We ran r2SCAN meta-GGA on W13Mo3 (Amm2) and found that its bulk modulus is 311 GPa. When AgHgGaTe3 (Cm, No. 8) is calculated with r2SCAN meta-GGA, the mass density is 6.52 g cm⁻³, the decomposition energy (negative if stable) is 17 meV/atom and the crystal binding energy relative to isolated atoms is 2.44 eV atom⁻¹. When electrons in the conduction band of AuBS2 (C2/c, No. 15) is calculated with r²SCAN+SOC, the thermopower S with 1e+18 carriers/cm³ at 300 K is -649 uV/K, the thermopower S with 1e+19 carriers/cm³ at 300 K is -451 uV/K, the thermopower S with 1e+20 carriers/cm³ at 300 K is -257 uV/K and the thermopower S with 1e+21 carriers/cm³ at 300 K is -88 uV/K. We ran DFT (PBEsol) on CsPbO6I (P312, No. 149) (at 5 GPa) and found that its volume is 17.3 Å3/atom. We ran r²SCAN+SOC on KGaI4 (P2_1/c, No. 14) and found that its spin splitting ΔEVB is 0.00 meV, its valence-band spin-splitting strength αv is 0.00 eV Å, its spin-orbit-induced spin splitting in the conduction band is 0.00 meV and its conduction-band spin-splitting coefficient α is 0.00 eV Å. When Sr2Hf3O8 (C2/m, No. 12) (at 600 K) is calculated with r2SCAN meta-GGA, the ω at 50% κph accumulation is 48 cm⁻¹ and the ω at 90% κph accumulation is 145 cm⁻¹. We ran PBEsol+D3(BJ) on KTlCl4 (0 0 1) (I4_1/a, No. 88) (11.3 Å film) and found that its surface electron affinity is 4.96 eV. When Ag4AuZn4 (I4/mmm, No. 139) is calculated with r2SCAN meta-GGA, the Zn–Zn nearest-neighbor distance is 2.69 angstrom, the distance between the nearest silver and zinc atoms is 2.73 angstrom and the distance between the nearest gold and zinc atoms is 2.79 angstrom.